| formula | space group | method | remark | result |
|---|---|---|---|---|
| Cu₂GaInO₄ | P3̄m1 | SevenNet-l3i5 (machine-learned potential) | - | unit cell volume 101.9 Å³; number of atoms in the cell 8 |
| AuBr3 | R-3m | r²SCAN | - | volume of the conventional unit cell (hexagonal axes) 366.1 Å³; number of formula units Z 3; volume per atom 30.51 Å³ |
| Ag₄AlGa₃Zr₄ | Imm2 | HSE06 | - | volume of the unit cell 442.1 Å³; number of atoms in the cell 24 |
| NbSi₂Zr | P2₁/m | PET-OMat-S (machine-learned potential) | - | unit-cell volume 132.7 Å³; number of atoms in the cell 8 |
| Ba₂S₃ | Ibam | r2SCAN+rVV10 | - | cell volume (20 atoms) 690.4 Å³ |
| O₄Rb₂Te | I4/mmm | PBEsol | - | unit cell volume (14 atoms) 226.1 Å³ |
| Al₃As₅Ga₂ | C2 | BEEF-vdW | - | volume of the conventional unit cell 477.3 Å³; number of formula units Z 2 |
| 211 MAX phase AlCCr₂ | - | PBEsol | - | volume of the unit cell (Z = 2) 86.24 Å³; volume per atom 10.78 Å³ |
| GeSi | Ama2 | LDA | - | volume of the conventional unit cell (16 atoms) 329.8 Å³ |
| inverse Heusler Mn2FeAl | F-43m | r²SCAN | doubtful | unit cell volume 213.9 Å³; number of atoms in the cell 16; volume per atom 13.37 Å³ |
| CInMo₂ | R3m | GAM | - | conventional cell volume (hexagonal axes) 174.0 Å³; number of formula units Z 3 |
| Al₁₂CuNi | R3̄ | r²SCAN | - | cell volume V (hexagonal axes) 628.3 Å³; number of formula units Z 3 |